Compound  Symmetry  Case  Theory  Remark  Result
weissbergite (TlSbS2)  P-1  -  r2SCAN meta-GGA  -  energy of formation -0.42 eV/atom
rock-salt TaC  Fm-3m  at 5 GPa  DFT (PBEsol)  without LO-TO splitting  top optical phonon 578 cm-1
In2TeSe  R3m  two-dimensional crystal, 1 layer  PBE+D4  -  cleavage energy 0.32 J/m2
Li3CN5  Cmme  -  r2SCAN meta-GGA  -  density 1.49 g/cm³; energy above competing phases 58 meV/atom; cohesive energy 4.49 eV/atom
hBN co-doped with C (B sites (-1,0), (1,1) and N sites (0,0), (1,0)), O (N site (0,-1)) and Be (B site (0,-1)) at (−1, −1)% applied strain  -  -  ΔSCF with r2SCAN  -  triplet above the ground state 2.02 eV
YAg2B2C  I4/mmm  -  DFT (PBE)  -  density of states within about 0.2 eV of the Fermi level 0.249 states/eV per atom
Ga7Zn4Ca3  Immm  -  PBEsol, at 300 K with vibrations  -  volume at 300 K with vibrations by PBEsol 18.81 Å³ per atom
YC2H  Cmcm  -  r2SCAN meta-GGA  -  net moment 0.00 μB/atom